DFT results

Formula & Space group & Method & Remark & ΔH$_{f}$ [eV atom⁻¹] \\
\hline
Ba$_{2}$AsI & #160 & HSE06 hybrid DFT & doubtful: it includes the strain energy of another functional's geometry & -1.7 \\
Cs2Pt3Te4 & Fmmm & HSE06 hybrid DFT & doubtful: it includes the strain energy of another functional's geometry & -0.8 \\
Mo$_{3}$TaB$_{2}$C$_{2}$ & #38 & r2SCAN meta-GGA & - & -0.5 \\
Na$_{4}$K$_{2}$Rb$_{2}$SeS$_{3}$ & #107 & r2SCAN meta-GGA & - & -1.3 \\